Computed values

Cd3HgSTe4Zn in P1
functional: GAM
cell volume: 345.3 Å³
number of atoms in the cell: 10

wurtzite zinc sulphide
functional: PBEsol
unit cell volume (4 atoms): 76.70 Å³

AuInO3 in C2/c
functional: SevenNet-0 (machine-learned potential)
volume of the conventional unit cell (20 atoms): 284.4 Å³
volume per atom: 14.22 Å³

rh-indium(III) oxide
functional: SevenNet-l3i5+D3(BJ) (machine-learned potential)
unit cell volume (hexagonal axes): 391.2 Å³
number of formula units Z: 6

Ge2MgSc in P4/mmm
functional: MS-B86bl
cell volume (Z = 1): 74.12 Å³

AuPdTi in I4mm
functional: SevenNet-l3i5 (machine-learned potential)
conventional cell volume (6 atoms): 98.65 Å³
volume per atom: 16.44 Å³

Cl6O3P2 in P1
functional: r²SCAN+D4
volume of the unit cell (Z = 1): 268.9 Å³
volume per atom: 24.45 Å³

CuZnZr4 in P4/mcc
functional: r²SCAN
cell volume (Z = 2): 233.9 Å³

CdSe3Zn2 in Cc
functional: r²SCAN
cell volume (Z = 4): 590.3 Å³

CuGaSe4Sn in I-4
functional: PBEsol
cell volume V (Z = 2): 340.0 Å³

BiNi2V in P63/mmc
functional: r²SCAN
volume of the unit cell (8 atoms): 122.8 Å³

Fe6Sn6Zr in P6/mmm
functional: PBE
volume of the conventional unit cell (13 atoms): 222.6 Å³